DFT results

compound, symmetry, case, theory, calculated smallest valence-to-conduction band gap at the same k-point [eV]
CSe, Pnma, at 0.5 GPa, GW (G0W0 from HSE06), 5.587
CdZn3Se3Te, Cm, -, HSE, 1.289
ZrSiO4, P63mc, -, r²SCAN, 5.448
CdGaSbTe, R3m, -, HSE, 0.597
ScBi2AlO6 (010), P2_1/c, 8.4 Å film, HISS, 3.858
MgBeZn2Se4, P3m1, -, HISS+SOC, 3.286
SrBi2O4, C2/m, -, HSE06+D3(BJ), 3.819
ScGa2AlN4, P-4m2, -1% biaxial strain in the (110) plane, HSE, 3.817
MgHg3ZnS5, R3m, -, r²SCAN, 0.500
PbZn7O8, P3m1, "+4.5% biaxial strain in the (0001) plane, other dimensions held", HSE, 3.116
SiGe3O8, P-4, "+2.4% biaxial strain in the (001) plane, other dimensions held", r2SCAN+D3(BJ), 4.900
PbLaKSeTe2, Cmcm, -, DSH+SOC, 1.589